- RbKEu2Bi2 (space group P4mm): r2SCAN+rVV10 electric field gradient (EFG) Vzz at rubidium nuclei 0.136 ×10²¹ V/m², asymmetry parameter η of the Rb EFG tensor 0.00, modulus of the rubidium nuclear quadrupole coupling e²Qq/h 0.440 MHz, highest zero-field quadrupole resonance frequency of the Rb nuclei 0.220 MHz, electric field gradient (EFG) Vzz at potassium nuclei -0.30 ×10²¹ V/m², asymmetry parameter η of the K EFG tensor 0.00
- melt-quenched amorphous Si0.63Mg0.37O1.63: r2SCAN with HSE06's shift (remark: a learned potential made the glass) theoretical optical gap E_opt from Tauc extrapolation 6.146 eV, n(633 nm) 1.555
- NaRuF5 (space group C2/c): r2SCAN electric field gradient (EFG) Vzz at sodium nuclei -0.116 ×10²¹ V/m², asymmetry parameter η of the Na EFG tensor 0.54, modulus of the sodium nuclear quadrupole coupling e²Qq/h 0.292 MHz, highest zero-field quadrupole resonance frequency of the Na nuclei 0.153 MHz, electric field gradient (EFG) Vzz at ruthenium nuclei -15.8 ×10²¹ V/m², asymmetry parameter η of the Ru EFG tensor 0.54
- wurtzstannite Cu2ZnSnS4: r2SCAN C11 123 GPa, C12 57.6 GPa, C13 44.6 GPa, C22 119 GPa, C23 45.9 GPa, C33 151 GPa
- monoclinic Mg4PdAu5 (space group C2/m, monoclinic): r2SCAN density of electronic states at εF 0.29 per eV per atom
- tetragonal MgZrRuAg (space group P4mm, tetragonal): PBEsol lowest zone-center optical phonon frequency (negative if imaginary) 101.8 cm^-1
- trigonal MgLaNi2Ga2 (space group P-3m1, trigonal): HSE06 density of states N(E) averaged over approximately EF ± 0.2 eV 0.452 states/eV per atom
- orthorhombic BaLaGaO4 (space group Cmc21, orthorhombic): HSE06 theoretical direct gap Eg^dir 4.54 eV, bandgap calculated with spin–orbit coupling (SOC) 4.54 eV, crystal density 6.72 g cm⁻³, energy relative to competing phases 90 meV/atom
- Zn2GeBr6 (space group C2/c): r2SCAN+rVV10 hole mass 28° off the ab-plane normal 0.77 m_0, hole eff. mass (8° from [10−1]) 1.9 m_0, hole effective mass along [010] 3.1 m_0
- monoclinic Ba2SeS5 (space group C2, monoclinic): HSE06 theoretical electronic band gap 1.88 eV
- triclinic YMnW2O8 (space group P1, triclinic): r2SCAN+U effective mass of holes at 10° to the a-axis 34 m_0
- triclinic C13H9ClN2O2S (space group P-1, triclinic): r2SCAN+rVV10 Bader volume averaged over C sites 10.4 Å3, Bader volume averaged over H sites 5.8 Å3, Bader volume averaged over O sites 18.5 Å3, Bader volume averaged over N sites 15.3 Å3, Bader volume averaged over S sites 5.8 Å3, Bader volume averaged over Cl sites 29.7 Å3